Calculated properties

[DFT (r2SCAN)] LaTaO4 (Pna21): electron self-trapping energy = 0.11 eV, depth of the self-trapped electron's level = 0.71 eV
[DFT (r2SCAN)] orthorhombic calcium metastannate (remark: no self-trapped carrier was found): electron self-trapping energy = 0.00 eV